Calculated properties

Crystal & Symmetry & Theory & Result \\
\hline
Cu₂RhO₆Se & C2/c & r2SCAN+U & principal component of the electric field gradient at the selenium site -10.4 ×10²¹ V/m²; electric field gradient asymmetry η at the selenium nucleus 0.63 \\
strontium hexaluminate & P6₃mc & r²SCAN & Al 3p orbital occupancy per atom 0.7; occupied Al 3p band centre relative to the VBM -4.28 eV; O 2p orbital occupancy per atom 5.2; occupied O 2p band centre relative to the VBM -3.09 eV \\
Na₂C₃O₂ & C2/c & HSE06 & calculated minimum vertical gap between the valence and conduction bands 5.11 eV; calculated band gap with SOC 5.09 eV \\
VNb₃Se₈ & R-3m & r2SCAN+rVV10 & vertical distance between the top and bottom atoms of a layer 3.30 Å; monolayer strain on release from the crystal 0.0 %; stacking period per layer in the parent crystal 6.41 Å; closest interlayer contact distance 3.72 Å \\
CuPbRbS₂ & P2/c & r2SCAN+rVV10 & average Bader volume per Rb atom 29.0 Å³; average Bader volume per Pb atom 27.1 Å³; average Bader volume per Cu atom 17.1 Å³; average Bader volume per S atom 34.6 Å³ \\
ZrHfO & P2₁/c & r²SCAN & elastic constant C11 315 GPa; elastic constant C12 108 GPa; elastic constant C13 111 GPa; elastic constant C22 321 GPa; elastic constant C23 107 GPa; elastic constant C33 307 GPa \\
PtRh₂Sr₆ & P-31m & r²SCAN & average volume per atom 36.1 Å^3/atom \\
NiPtRu₂ & Cmmm & HSE03 & minimum optical phonon frequency ω_min at the Γ point (imaginary modes negative) 48.05 cm⁻¹ \\